First-principles data

We ran r2SCAN+rVV10 on ThNTe3 [P4/nmm] and found that its formation energy is -0.9 eV per atom.
When NiTe6O13 [R-3] is calculated with r2SCAN+U, the hole mass (in the ab plane) is 4.2 m_e and the hole mass (along c) is 6.4 m_e.
When SnInZn2Rh4 [P4/mmm] is calculated with r2SCAN meta-GGA, the formation energy is -0.5 eV per atom.
We ran r2SCAN meta-GGA on MgCuAcSe3 [P2_1/m] and found that its nearest neighbours (Cu–Se) is 2.48 Å, its nearest neighbours (Mg–Se) is 2.67 Å and its nearest neighbours (Ac–Se) is 3.11 Å.
When Rh4La4O11 [Pm] is calculated with r2SCAN meta-GGA, the mean electron effective mass is 0.28 electron masses.
When Ga2Ru2LaC [P4/mmm] is calculated with r2SCAN meta-GGA, the plasma frequency is 3.80 eV, the rms Fermi velocity is 3.75 ×10⁵ m/s, the resistivity times mean free path is 13.9 ×10⁻¹⁶ Ω m², the lowest plasma frequency is 3.70 eV, the highest plasma frequency is 3.98 eV and the resistivity times mean free path along best axis is 13.7 ×10⁻¹⁶ Ω m².
When Mg2GdEu [P4/mmm] is calculated with r2SCAN meta-GGA, the permittivity at 633 nm (ε1) is -0.80 and the permittivity at 633 nm (ε2) is 12.
When C12H10B2N2O2 [P2_1/c] is calculated with r2SCAN+rVV10, the gap slope with pressure is -58.5 meV/GPa, the computed gap slope with log volume is 0.80 eV, the computed least direct gap slope with log volume is 0.75 eV and the hydrostatic bulk modulus is 13.7 GPa.
We ran N12 on Hg4CdSe5 [I-4] ((001)-plane biaxial strain: -4.5%, cell clamped out of plane) and found that its energy relative to the unstrained cell is 42.45 meV/atom and its mean in-plane stress, positive in tension is -5.546 GPa.
When TiBa2S4 [P2_1/m] is calculated with r2SCAN+rVV10, the nearest neighbours (Ti–S) is 2.23 Å and the nearest neighbours (Ba–S) is 3.13 Å.
We ran r2SCAN meta-GGA on HgZnSi2O6 [R3] and found that its density is 7.709 g/cm³, its mean distance to the nearest neighbour is 1.868 Å, its lattice constant a is 4.989 Å, its lattice constant c is 12.53 Å and its mean distance from the Si site to its 6 nearest neighbours is 1.825 Å.
When a (001) thin film of Al2Cr (≈12 Å thick, Al → In substitution at the outermost Al sites) is calculated with DFT (PBEsol), the mean distance to the nearest neighbour is 2.633 Å, the height between the outermost atoms is 10.60 Å and the distance from a replaced site to the nearest atom of the rest of the film is 2.788 Å.
We ran r2SCAN+rVV10 on AuAgK2Te2 [P-6m2] and found that its mean phonon frequency is 94 cm-1, its Debye temperature of the mean phonon frequency is 180 K, its widest phonon gap is 0 cm-1, its zero point energy is 17.4 meV/atom and its isochoric specific heat at 298 K is 0.230 J/(g K).
We ran r2SCAN meta-GGA on Ag2MgSiS4 [I-42m] and found that its rms displacement at 298 K (S, c) is 0.119 Å and its rms displacement at 298 K (S, perpendicular to c) is 0.120 Å.
We ran r2SCAN+U on RuFeBa4O8 [Cmmm] and found that its nearest neighbours (Ru–O) is 1.96 Å, its nearest neighbours (Fe–O) is 2.00 Å and its nearest neighbours (Ba–O) is 2.70 Å.
When Al [Im-3m] is calculated with r2SCAN meta-GGA (remark: elastically unstable), the elastic constant (C11) is 57.3 GPa, the elastic constant (C12) is 95.9 GPa and the elastic constant (C44) is 56.2 GPa.